DFT results

Crystal, Symmetry, Method, Unit-cell volume (36 atoms) [Å³], Volume per atom [Å³]
LBO (LiB3O5), Pna21, "PET-OMATPES (a learned potential that was trained on r²SCAN), at its own relaxed structure and not DFT's", 317.5, 8.820